BaSr(SO3)2 [C2/c]
functional: r2SCAN
modulus of rigidity (G): 22.2 GPa
Young's modulus E: 57.8 GPa
ν: 0.30
ρ: 4.02 g/cm³
inverse volume compressibility: 45.0 GPa
universal anisotropy index A^U: 1.3

BaPdS2 [Cmcm], vacancy on the sulfur sublattice (VS)
functional: r²SCAN+rVV10 with HSE06 band edges
remark: further charges may be stable
E_ZPL (electron capture, initial charge +1): 0.63 eV
lattice relaxation energy for electron capture by the +1 charge state: 0.33 eV
mean phonon energy ħω for electron capture at q = +1: 25 meV
S (Huang–Rhys, lower bound) for e⁻ capture at q = +1: 13.2
classical activation energy for non-radiative electron capture by a centre of charge +1: 0.07 eV

CdIrRh6 [P4/mmm]
functional: PET-OMAD-S (machine-learned potential)
lowest optical-branch frequency at the BZ center (negative for an imaginary mode): 105.9 cm^-1

RbCmS2 [P63/mmc]
functional: r²SCAN+rVV10
number of electrons in occupied 4p states per Rb atom: 6.0
rubidium 4p band centre (filled states only, valence band top at zero): -10.30 eV
Cm 6d orbital occupancy per atom: 1.8
Cm 5f orbital occupancy per atom: 7.1
occupied Cm 5f band center relative to the VBM: -2.02 eV
number of electrons in occupied 3p states per S atom: 4.8